DFT results

Task: estimate the DFT-r2SCAN result for Cu₄Sn (space group I4/m, tetragonal).
Answer: volume of the unit cell 134.7 Å³, number of formula units Z 2 and volume per atom 13.47 Å³

Q: What does SevenNet-l3i5 (machine-learned potential) give for CdSn₄Te₅ (space group I4, tetragonal)?
A: The volume of the conventional unit cell is 644.3 Å³ and the number of formula units Z is 2.

Task: estimate the DFT-r2SCAN result for CaNi₂RhB₂ (space group P6/mmm, hexagonal).
Answer: unit-cell volume (18 atoms) 208.4 Å³ and volume per atom 11.58 Å³

Task: estimate the DFT (LDA) result for antifluorite Na2Se (space group Fm-3m).
Answer: cell volume V 294.7 Å³ and number of atoms in the cell 12

Task: estimate the HISS result for Sc₂InN (space group C2/m, monoclinic).
Answer: unit cell volume (8 atoms) 135.5 Å³ and volume per atom 16.94 Å³

Task: estimate the mBEEF result for CaZnP (space group C2/m).
Answer: cell volume V (12 atoms) 259.6 Å³ and volume per atom 21.63 Å³

Q: What does HSE06+D3 give for (NO)(PF₆) (space group Cm, monoclinic)?
A: The unit cell volume is 223.4 Å³ and the number of formula units Z is 2.

Q: What does PET-OMat-S (machine-learned potential) give for InSe (space group I4/mcm, tetragonal)?
A: The cell volume V (16 atoms) is 462.7 Å³.